Computed values

When ScCuSi (P-62m) is calculated with PBEsol, the unit-cell volume is 135.6 Å³ and the number of formula units Z is 3.

We ran r²SCAN on MoCoNi2 (I4/mmm) and found that its volume of the unit cell is 91.53 Å³ and its number of formula units Z is 2.

When MgNiAs (Pnma) is calculated with r²SCAN, the unit cell volume (12 atoms) is 179.4 Å³.

We ran HSE06 on Gd2Zn2Cu (C2/m) and found that its conventional cell volume is 435.3 Å³ and its number of formula units Z is 4.

We ran r²SCAN on bismuth dioxide (C2/c) and found that its volume of the unit cell is 343.9 Å³ and its number of atoms in the cell is 24.

When Ba2YCu3O7 (Pmmm) is calculated with r2SCAN0, the cell volume (13 atoms) is 171.2 Å³.

When CaZnMg2O4 (Pmm2) is calculated with MS-PBEl, the volume of the conventional unit cell (Z = 1) is 87.23 Å³ and the volume per atom is 10.90 Å³.

When Mg2HfZrRh2Ga2 (Fmm2) is calculated with BEEF-vdW, the unit-cell volume (64 atoms) is 1144 Å³.

When Ta3SbO10 (Amm2) is calculated with PBE, the conventional cell volume (Z = 2) is 491.8 Å³.

We ran PBE on NaBaSbO3 (P63) and found that its unit-cell volume (12 atoms) is 246.0 Å³ and its volume per atom is 20.50 Å³.

We ran PET-MAD-S 1.6 (machine-learned potential) on B1 scandium nitride and found that its unit-cell volume is 89.81 Å³, its number of formula units Z is 4 and its volume per atom is 11.23 Å³.

We ran r²SCAN on Hf2PdCu (P4/mmm) and found that its unit cell volume (Z = 1) is 69.45 Å³.

We ran r2SCAN+rVV10 on LaBiSnS5 (Pnma) and found that its unit cell volume (Z = 4) is 737.6 Å³.

We ran r²SCAN on Rb2Co2RhS4 (Fmmm) and found that its cell volume V (Z = 4) is 817.6 Å³ and its volume per atom is 22.71 Å³.

When Hf4ZrC4 (Cm) is calculated with r²SCAN, the unit cell volume (18 atoms) is 252.4 Å³ and the volume per atom is 14.02 Å³.

We ran MACE-MPA-0 (machine-learned potential) on GaAlN2 (Pmc21) and found that its conventional cell volume is 89.47 Å³, its number of atoms in the cell is 8 and its volume per atom is 11.18 Å³.